PBEsol+DMFT predicts that chromium(II) sulfide (space group No. 194) (remark: not the ground state) has a largest lasting moment of a d shell in the paramagnet of 3.864 μB and a largest instantaneous moment of a d shell of 4.011 μB.
PBEsol+DMFT gives a BaMnAs2O8(100) slab (space group No. 12) (8.1 Å film) (remark: not the ground state) a largest lasting moment of a d shell in the paramagnet of 2.608 μB and a largest instantaneous moment of a d shell of 2.902 μB.
PBEsol+DMFT predicts that SrMnCoAs2 (space group No. 22) has a largest lasting moment of a d shell in the paramagnet of 1.370 μB, a largest instantaneous moment of a d shell of 2.400 μB and a mass enhancement of the quasiparticles of 2.201.
PBEsol+DMFT predicts that MnRh6In5 (space group No. 65) has a largest lasting moment of a d shell in the paramagnet of 4.141 μB and a largest instantaneous moment of a d shell of 4.221 μB.